DFT results

r2SCAN+U predicts that Mo2FeNaO8 (space group C2/c, no. 15) has a S_vib at 50 K of 25 J/(mol K), a S_vib at 100 K of 79 J/(mol K), a S_vib at 200 K of 184 J/(mol K), a S_vib at 298 K of 266 J/(mol K), a S_vib at 600 K of 442 J/(mol K) and a S_vib at 1000 K of 586 J/(mol K). Experimentally, Be13Y (Fm-3c) has a density of 2.55 g/cm³ (X-ray density). r²SCAN gives Be13Y (space group Fm-3c, no. 226) a hull distance of 0.0 meV atom⁻¹, an atomisation energy per atom of 4.02 eV atom⁻¹, a density of states at the Fermi level of 0.18 per eV per atom, an unenhanced Sommerfeld coefficient γ of 5.9 mJ/(mol K²) and a mass per unit volume of 2.59 g cm⁻³.